Calculated properties

At the r2SCAN+rVV10 level, Sr2Pb6La4V5S22 in P-1 shows a net magnetic moment of 0.00 μB per formula unit.

According to r2SCAN+rVV10, Cs2MgHgF6 in P-3m1, #164 has a net moment per formula unit of 0.00 μB.